First-principles data

Compound & Symmetry & Theory & Electrons per atom (filled shells, Ba 5p) & Band centre from the Fermi level (filled shells, Ba 5p) [eV] & Electrons per atom (filled shells, Cu 3d) & Band centre from the Fermi level (filled shells, Cu 3d) [eV] & Electrons per atom (filled shells, Ga 4s) & Band centre from the Fermi level (filled shells, Ga 4s) [eV] \\
\hline
BaCuGa3 & Cmcm & r2SCAN meta-GGA & 5.9 & -13.24 & 9.7 & -3.03 & 1.3 & -5.89 \\